CHGNet 0.3.0 (machine-learned potential) gives Ga3AlN4 in I-42m (-4.5% uniaxial strain along [001]) a frequency of the lowest Γ-point optical mode (negative values denote imaginary frequencies) of 176.1 cm^-1.
HSE06 gives BaLaAgS3 in Cmcm (+3% uniaxial strain along [001]) a frequency of the lowest Γ-point optical mode (negative values denote imaginary frequencies) of 45.96 cm^-1.
r2SCAN predicts that CdHg4Zn3S8 in R3m has a frequency of the lowest Γ-point optical mode (negative values denote imaginary frequencies) of 15.85 cm^-1, a Tr(κ_L)/3 at 300 K of 0.939 W/mK, a phonon thermal conductivity perpendicular to the c-axis at 300 K of 1.109 W/mK, a c-axis κ_lat at 300 K of 0.597 W/mK and a κ_l,avg (300 K, no isotope scattering) of 0.948 W/mK.
PBEsol predicts that Pd4Se in P-421c (+2.4% uniaxial strain along [001]) has a frequency of the lowest Γ-point optical mode (negative values denote imaginary frequencies) of 69.06 cm^-1.
MACE-MPA-0 (machine-learned potential) predicts that Z phase (NbCrN) (+2% uniaxial strain along [001], other dimensions held) has a frequency of the lowest Γ-point optical mode (negative values denote imaginary frequencies) of 117.5 cm^-1.
PET-OMat-S (machine-learned potential) predicts that AuCuIn2 in P-6m2 has a frequency of the lowest Γ-point optical mode (negative values denote imaginary frequencies) of 44.06 cm^-1.
PET-OMat-S+D3(BJ) (machine-learned potential) gives In3AlP3As in Cm a frequency of the lowest Γ-point optical mode (negative values denote imaginary frequencies) of 43.94 cm^-1.
r2SCAN gives pyroxene-type BiGaO3 a frequency of the lowest Γ-point optical mode (negative values denote imaginary frequencies) of 19.90 cm^-1, an average high-frequency dielectric constant of 4.772 and an orientationally averaged refractive index in the long-wavelength limit of 2.185.
GFN1-xTB (tight binding) predicts that B4NPAs2 in Pm has a frequency of the lowest Γ-point optical mode (negative values denote imaginary frequencies) of -78.51 cm^-1.
SevenNet-l3i5 (machine-learned potential) predicts that AgRhS2 in R3m has a frequency of the lowest Γ-point optical mode (negative values denote imaginary frequencies) of -29.88 cm^-1.
PET-OMat-S (machine-learned potential) gives CoP2O6 in P-31m (remark: not the ground state) a frequency of the lowest Γ-point optical mode (negative values denote imaginary frequencies) of 204.1 cm^-1.
PET-MAD-S 1.6 (machine-learned potential) gives CsBeP in P-6m2 a frequency of the lowest Γ-point optical mode (negative values denote imaginary frequencies) of 96.74 cm^-1.
PET-MAD-S 1.6 (machine-learned potential) gives SnSi6C in P3m1 (at 15 GPa) a frequency of the lowest Γ-point optical mode (negative values denote imaginary frequencies) of 44.77 cm^-1.
PBEsol gives InYO2 in P63/mmc (on the lattice of InBiO2) a frequency of the lowest Γ-point optical mode (negative values denote imaginary frequencies) of 44.63 cm^-1.
r2SCAN gives RhCo3Pt2 in P2/m a frequency of the lowest Γ-point optical mode (negative values denote imaginary frequencies) of 66.87 cm^-1.
r2SCAN predicts that MgCd5ZnTe7 in R3m has a frequency of the lowest Γ-point optical mode (negative values denote imaginary frequencies) of 16.99 cm^-1.
HSE06 predicts that Cs2PtCl2Br2 in Pmm2 (-3% biaxial strain in the (001) plane, other dimensions held) has a frequency of the lowest Γ-point optical mode (negative values denote imaginary frequencies) of 49.88 cm^-1.
rigid-ion Morse (force field) predicts that NiSiO3 in R-3 has a frequency of the lowest Γ-point optical mode (negative values denote imaginary frequencies) of 166.8 cm^-1.
HSE06 gives V3Mo2 in R-3m (at 3 GPa) a frequency of the lowest Γ-point optical mode (negative values denote imaginary frequencies) of 210.8 cm^-1.
r2SCAN predicts that Mg2La2Pd in I4/mmm (+3% biaxial strain in the (001) plane) has a frequency of the lowest Γ-point optical mode (negative values denote imaginary frequencies) of 48.48 cm^-1.
r2SCAN predicts that Si2CSn in Fmm2 (+3% biaxial strain in the (010) plane, other dimensions held) has a frequency of the lowest Γ-point optical mode (negative values denote imaginary frequencies) of 145.6 cm^-1.
PBEsol predicts that BaCaZn2Ga2 in P-3m1 has a frequency of the lowest Γ-point optical mode (negative values denote imaginary frequencies) of 58.04 cm^-1, an e-ph resistivity at 300 K (I ∥ ab) of 35.74 μΩ·cm, a phonon-limited resistivity along the c axis at 300 K of 39.33 μΩ·cm, a total EPC strength λ of 0.358 and a conduction-electron mean free path at 300 K of 6.862 nm.
CHGNet 0.3.0 (machine-learned potential) predicts that CsKH2I4 in I422 (at 0.5 GPa) has a frequency of the lowest Γ-point optical mode (negative values denote imaginary frequencies) of -536.9 cm^-1.
HSE06 gives MgTiO3 in Pnma (on the lattice of MgSiO3) a frequency of the lowest Γ-point optical mode (negative values denote imaginary frequencies) of -110.6 cm^-1.